{"formula": "Nb5Pt3", "sg": "Cmmm, orthorhombic", "xc": "BEEF-vdW", "volume of the unit cell [Å³]": 274.0, "number of atoms in the cell": 16}
{"formula": "Mg2TaO4", "sg": "Pnnm, orthorhombic", "xc": "DFT (r2SCAN)", "conventional cell volume [Å³]": 302.7, "number of formula units Z": 4}
{"formula": "Pb3SrTa2O9", "sg": "P-3m1, trigonal", "xc": "MACE-MPA-0 (machine-learned potential)", "volume of the unit cell [Å³]": 244.2, "number of formula units Z": 1}
{"formula": "MgTe", "sg": "Fm-3m, cubic", "xc": "BLYP+D3(BJ)", "unit-cell volume [Å³]": 202.0, "number of atoms in the cell": 8, "volume per atom [Å³]": 25.25}
{"formula": "Sr2BeN2", "sg": "I4/mmm, tetragonal", "xc": "r²SCAN+rVV10", "unit cell volume (Z = 2) [Å³]": 170.5}
{"formula": "OsAs2Se", "sg": "P21/c, monoclinic", "xc": "DFT (r2SCAN)", "unit cell volume [Å³]": 631.7, "number of atoms in the cell": 32, "volume per atom [Å³]": 19.74}
{"formula": "SrHgTe2", "sg": "I4/mcm, tetragonal", "xc": "r²SCAN+rVV10", "volume of the unit cell (Z = 4) [Å³]": 491.0}
{"formula": "MgCdI4", "sg": "P2/m, monoclinic", "xc": "r²SCAN+D3(BJ)", "volume of the unit cell [Å³]": 212.3, "number of atoms in the cell": 6}
{"formula": "eta-Cu2In", "sg": "P63/mmc, hexagonal", "xc": "PET-OMat-S (machine-learned potential)", "volume of the conventional unit cell [Å³]": 92.30, "number of formula units Z": 2, "volume per atom [Å³]": 15.38}
{"formula": "RbCuPu2Se4", "sg": "Cmcm, orthorhombic", "xc": "r²SCAN+rVV10", "unit cell volume [Å³]": 868.5, "number of atoms in the cell": 32}
{"formula": "SrCa3Al16O28", "sg": "P2, monoclinic", "xc": "DFT (r2SCAN)", "unit cell volume [Å³]": 604.3, "number of formula units Z": 1}
{"formula": "alpha-MnSO4", "xc": "DFT (PBEsol)", "conventional cell volume (Z = 4) [Å³]": 287.2}
{"formula": "Sn3S4", "sg": "C2/m, monoclinic", "xc": "r²SCAN+rVV10", "unit-cell volume (Z = 2) [Å³]": 338.5, "volume per atom [Å³]": 24.18}
{"formula": "LaCu3O2(CO3)", "sg": "Pcca, orthorhombic", "xc": "r²SCAN+rVV10", "unit cell volume (40 atoms) [Å³]": 533.2, "volume per atom [Å³]": 13.33}
{"formula": "BaMnO3", "sg": "P63mc, hexagonal", "xc": "DFT (PBEsol)", "remark": "not the ground state", "unit-cell volume [Å³]": 135.4, "number of formula units Z": 2}
{"formula": "YNiF5", "sg": "C2/c, monoclinic", "xc": "PET-OMat-S (machine-learned potential)", "remark": "not the ground state", "volume of the conventional unit cell [Å³]": 410.1, "number of formula units Z": 4, "volume per atom [Å³]": 14.65}